{"compound": "HfGeO4", "space_group": "I41/a", "method": "DFT-HSE06", "unit-cell volume [Å³]": 247.4, "number of formula units Z": 4, "volume per atom [Å³]": 10.31}
{"compound": "GaIn5As2P2Sb2", "space_group": "#5", "method": "DFT-PBEsol", "cell volume V (24 atoms) [Å³]": 676.5}
{"compound": "indium", "space_group": "#225", "method": "PET-OMat-S (machine-learned potential)", "unit cell volume [Å³]": 110.1, "number of atoms in the cell": 4}
{"compound": "Au5K3", "space_group": "#194", "method": "DFT-r2SCAN", "unit-cell volume [Å³]": 406.6, "number of formula units Z": 2}
{"compound": "VScBa3O6", "space_group": "#15", "method": "PBE+U", "conventional cell volume (Z = 4) [Å³]": 698.3, "volume per atom [Å³]": 15.87}
{"compound": "Ba2NiPdO5", "space_group": "Cmc21", "method": "r2SCAN+U", "volume of the unit cell [Å³]": 542.5, "number of atoms in the cell": 36}
{"compound": "MoTiSi", "space_group": "#46", "method": "DFT-r2SCAN", "unit cell volume (Z = 4) [Å³]": 177.5}
{"compound": "ZnBeS2", "space_group": "Pna21", "method": "r2SCAN+rVV10", "volume of the conventional unit cell [Å³]": 266.7, "number of formula units Z": 4}
{"compound": "gadolinium oxytelluride", "space_group": "#139", "method": "DFT-r2SCAN", "cell volume V (10 atoms) [Å³]": 198.2}
{"compound": "Ru2SrGe2", "space_group": "#139", "method": "DFT-HSE06", "unit cell volume (Z = 2) [Å³]": 192.1, "volume per atom [Å³]": 19.21}
{"compound": "Ga8Cr4Y", "space_group": "#139", "method": "DFT-r2SCAN", "volume of the conventional unit cell (26 atoms) [Å³]": 420.9}
{"compound": "Ta2Ti2SrBa2KO12", "space_group": "#115", "method": "DFT-r2SCAN", "cell volume [Å³]": 256.8, "number of formula units Z": 1}
{"compound": "Pt2Fe", "space_group": "#141", "method": "DFT-r2SCAN", "unit-cell volume (Z = 8) [Å³]": 346.6}
{"compound": "SnSr2Se3", "space_group": "#164", "method": "DFT-r2SCAN", "unit-cell volume (6 atoms) [Å³]": 180.1}
{"compound": "Fe5GeSi4", "space_group": "#164", "method": "DFT-r2SCAN", "volume of the unit cell [Å³]": 317.4, "number of formula units Z": 3}
{"compound": "RuCrF8", "space_group": "#2", "method": "r2SCAN+U", "conventional cell volume (Z = 1) [Å³]": 124.9}
{"compound": "Ga2Hf4N", "space_group": "#123", "method": "DFT-r2SCAN", "volume of the conventional unit cell (Z = 1) [Å³]": 120.0, "volume per atom [Å³]": 17.15}
{"compound": "Zn9Ag2Sc3", "space_group": "#71", "method": "DFT-r2SCAN", "cell volume V (Z = 2) [Å³]": 463.4}
{"compound": "BFO", "space_group": "#161", "method": "DFT-PBEsol", "remark": "not the ground state", "volume of the unit cell (hexagonal axes, Z = 6) [Å³]": 344.6}
{"compound": "In4NAs3", "space_group": "P3m1", "method": "GFN1-xTB (tight binding)", "unit cell volume (8 atoms) [Å³]": 198.1, "volume per atom [Å³]": 24.76}
{"compound": "Rb2Rh3S4", "space_group": "Fmmm", "method": "DFT-r2SCAN", "cell volume V (36 atoms) [Å³]": 865.4}
{"compound": "tarbuttite (zinc hydroxyphosphate)", "method": "r2SCAN+rVV10", "unit cell volume [Å³]": 190.8, "number of atoms in the cell": 18}
{"compound": "Zr3RhFe2Al3", "space_group": "P-62m", "method": "optPBE-vdW", "volume of the conventional unit cell [Å³]": 147.8, "number of atoms in the cell": 9}
{"compound": "CdMg4Te5", "space_group": "#119", "method": "PET-OMAD-S (machine-learned potential)", "volume of the conventional unit cell [Å³]": 670.2, "number of formula units Z": 2}